Computed values

CdZnS2 (space group I-42d) was studied in r2SCAN+rVV10, where its cell volume V equals 351.7 Å³, its number of formula units Z equals 4 and its volume per atom equals 21.98 Å³.
Nb3VO8 (space group P-4m2) was studied in r2SCAN, where its volume of the conventional unit cell (12 atoms) equals 146.5 Å³.
Within r2SCAN, alpha-WB is found to have a unit cell volume of 165.4 Å³ and a number of formula units Z of 8.
Within r2SCAN+SOC, Ta4Ti2C3 (space group P3m1) is found to have a unit cell volume (Z = 1) of 121.9 Å³.